* Co₂Mn₃Ti(PO₄)₆ (P1, triclinic): r²SCAN+U electron density of states mass 1.5 m_e, effective density of conduction states at 300 K 4.8e+19 per cm³, distance to the next conduction band of its spin 0.18 eV, distance to the conduction bottom of the other spin 0.82 eV, hole mass 11 m_e, hole density of states mass 6.2 m_e